- Sn2AuRh (space group P-3m1): PET-OMat-S (machine-learned potential) unit cell volume 85.43 Å³, number of atoms in the cell 4
- Au2CuMg (space group Fm-3m): DFT (r2SCAN) unit cell volume (Z = 4) 253.0 Å³
- RuRh3Ga4 (space group P4/mmm): PET-OMAD-S (machine-learned potential) unit cell volume 106.7 Å³, number of formula units Z 1
- W2V2BiSmO12 (space group Pc): r²SCAN+U unit cell volume (36 atoms) 437.0 Å³